Simulation summary

## Cd$_2$SiTe$_4$ (I-42m, #121)
r2SCAN+rVV10 results
shear elastic modulus: 12 GPa
Young's modulus of elasticity: 32 GPa

## BaAu (Pnma, #62)
r2SCAN meta-GGA results
mean Ba Bader volume: 30.0 Å3
mean Au Bader volume: 36.9 Å3

## Pt(111) on top of NbSe$_2$(0001)
r2SCAN+rVV10 results
separation work: 1.52 J m⁻²
closest atomic contact across the interface: 2.39 Å
contact potential difference Φ(Pt) − Φ(NbSe$_2$): 0.0919 eV

## SrCa$_5$Mg$_4$ (P4/mmm, #123)
r2SCAN meta-GGA results
PDOS(E$_F$) of strontium 4d orbitals per eV per atom of Sr: 1.17
PDOS(E$_F$) of calcium 3d orbitals per eV per atom of Ca: 0.84

## Ti$_2$Pd$_2$GeSi (R3m, #160)
DFT (PBEsol) results
remark: doubtful
mean clamped-ion dielectric constant: 21.05
directionally averaged long-wavelength refractive index: 4.588

## La$_3$FeSi$_3$ (C2/m, #12)
r2SCAN meta-GGA results
D(E$_F$): 0.49 per eV per atom

## Ir2Ni (P-3m1), +1% uniaxial strain along [11-20]
HSE06 hybrid DFT results
min. optical phonon freq. at Γ (imag. as negative): 93.76 cm⁻¹

## Fr3Lu(PO4)2 (P-3m1), Fr vacancy, site 2d at 1/3 2/3 0.23
r2SCAN with HSE06 band edges results
remark: further charges may be stable
no. of unpaired electrons for defect charge 0: 1
no. of unpaired electrons for defect charge -1: 0.00

## Cu$_2$NiSe$_2$ (Ibam, #72)
HSE06 hybrid DFT results
largest sphere-integrated Ni moment magnitude: 0.89 μB

## La6SeS5 (C2/m)
r2SCAN+rVV10 results
hyperbolic bandwidth: 0.00 eV
mean imaginary part of the interband dielectric function from 800 to 2500 nm: 7.0

## Ta$_2$W$_3$ (P4/mmm, #123)
r2SCAN meta-GGA results
shear elastic modulus: 99.6 GPa
Young's modulus of elasticity: 266 GPa
Poisson ratio: 0.34
crystal density: 18.3 g/cm3
inverse volume compressibility: 271 GPa
universal elastic anisotropy index: 0.10
experiment: Ta0.4W0.6 (alloy, Im-3m): Young's modulus = 290 GPa (polycrystal, powder metallurgy, read from smoothed curve)

## SnSi$_5$ (P-3m1, #164), cell parameters taken from GeSi$_5$
DFT (PBEsol) results
average DOS within approximately ±0.4 eV of the Fermi level: 0.187 states/eV per atom

## K$_4$SnCl$_6$ (R-3c, #167)
r2SCAN+rVV10 results
enthalpy of formation: -1.99 eV atom⁻¹

## LiSn$_2$BiSe$_4$ (P2/m, #10), neutral antisite Bi on the Sn sublattice (site 1 of 2), 32-atom host supercell, chemical potentials taken from the elemental phases
HSE06 hybrid DFT results
remark: doubtful: it includes the strain energy of another functional's geometry
defect formation energy: 0.38 eV

## NiPd$_4$Ag (P4/mmm, #123)
r2SCAN+SOC results
magnetization due to electron spin: 0.25 T

## Ni$_2$Ru$_2$Rh$_7$ (P-1, #2)
r2SCAN meta-GGA results
D(E$_F$): 1.15 per eV per atom

## Ti$_6$SiC$_4$ (Cmcm, #63)
r2SCAN meta-GGA results
unscreened free-carrier plasma energy ħω_p: 2.98 eV
minimum unscreened plasma energy over polarizations: 2.18 eV
lowest plasmon frequency: 21.54 eV
solar-weighted absorptance of an optically thick sample: 49 %
light transmittance τ$_v$ of a 10 nm layer: 22 %
hyperbolic bandwidth: 0.00 eV

## MnGeOTe (P2$_1$/m, #11)
r2SCAN meta-GGA results
largest sphere-integrated spin magnetic moment: 4.24 μB

## Bi$_3$(TeO$_6$)(BO$_3$) (P6$_3$, #173), at T = 300 K
r2SCAN meta-GGA results
phonon thermal conductivity along the a axis: 2.0 W m-1 K-1
κ$_L$,b: 2.0 W m-1 K-1
c-axis lattice thermal conductivity: 2.5 W m-1 K-1

## Cs2CaGeI6 (P4/mmm)
r2SCAN+rVV10 results
in-plane electron effective mass m*$_{ab}$: 0.14 m_e
electron effective mass along c: 5.8 m_e

## TaRhIrPd (Pmmm, #47)
r2SCAN meta-GGA results
elastic modulus c$_{11}$: 431 GPa
elastic modulus c$_{12}$: 226 GPa
elastic modulus c$_{13}$: 217 GPa
elastic modulus c$_{22}$: 430 GPa
elastic modulus c$_{23}$: 205 GPa
elastic modulus c$_{33}$: 419 GPa

## Ca$_2$NiRhSb$_2$ (Ibam, #72)
r2SCAN meta-GGA results
PDOS(E$_F$) of calcium 3d orbitals per eV per atom of Ca: 0.31
PDOS(E$_F$) of nickel 3d orbitals per eV per atom of Ni: 0.73
PDOS(E$_F$) of rhodium 4d orbitals per eV per atom of Rh: 0.77
PDOS(E$_F$) of antimony 5s orbitals per eV per atom of Sb: 0.021
PDOS(E$_F$) of antimony 5p orbitals per eV per atom of Sb: 0.48

## C$_{18}$H$_{14}$I$_2$N$_2$O$_2$ (P-1, #2)
r2SCAN+rVV10 results
shortest H–O bond length: 1.01 Å
shortest C–H bond length: 1.08 Å
shortest C–O bond length: 1.33 Å
shortest C–N bond length: 1.34 Å
d$_{NN}$(C–C): 1.35 Å
shortest C–I bond length: 2.10 Å

## RbLi6SbO6 (R-3m)
HSE06 hybrid DFT results
calculated E$_g$ (direct): 5.21 eV

## Rh4Pt2Sn2B (I4/mmm)
r2SCAN meta-GGA results
volume per atom: 14.7 Å3/atom

## SbAs$_3$Te$_6$ (P2$_1$/m, #11), (001) plane strained biaxially by +2.4%
DFT (PBEsol) results
remark: doubtful: it relaxed to a cell whose proportions differ from the given one's by over 8%
volume per atom: 29.9 Å3/atom

## W$_3$Al$_4$ (I4/mmm, #139)
r2SCAN meta-GGA results
mean imaginary part of the interband dielectric function from 800 to 2500 nm: 24

## film of Cu(100) on CaBr$_2$(100), coincidence cell 4
r2SCAN+rVV10 with HSE06 band edges results
remark: this method failed a lab check: a barrier's change between two metals on one substrate
Φ$_{Bn}$: 2.74 eV
Φ$_{Bp}$: 3.15 eV

## La$_3$Mn$_2$Sb$_3$O$_{14}$ (R-3m, #166)
r2SCAN+U results
convex hull distance ΔE$_{hull}$: 0.0 meV/atom
crystal density: 6.29 g/cm3
formation enthalpy with spin-orbit coupling: -2.591 eV atom⁻¹

## Ba$_2$P$_2$TeO$_9$ (P-1, #2)
r2SCAN meta-GGA results
root mean square displacement (RMSD) of Ba along the crystallographic a axis at 298 K: 0.097 Å
rms vibrational amplitude of Ba in the b direction at 298 K: 0.098 Å
square root of the c-axis mean-square displacement (MSD) of Ba at 298 K: 0.101 Å
root mean square displacement (RMSD) of P along the crystallographic a axis at 298 K: 0.083 Å
rms vibrational amplitude of P in the b direction at 298 K: 0.086 Å
square root of the c-axis mean-square displacement (MSD) of P at 298 K: 0.085 Å

## LiEu2Pd4Si3 (P-4m2)
r2SCAN meta-GGA results
PDOS(E$_F$) of europium 5d orbitals per eV per atom of Eu: 0.65
PDOS(E$_F$) of europium 4f orbitals per eV per atom of Eu: 1.04
PDOS(E$_F$) of palladium 4d orbitals per eV per atom of Pd: 0.29
PDOS(E$_F$) of silicon 3p orbitals per eV per atom of Si: 0.70

## SnPt$_2$O$_6$ (C2/m, #12)
r2SCAN+D3(BJ) results
remark: doubtful
harmonic mean of the directional hole effective masses: 2.347 m_e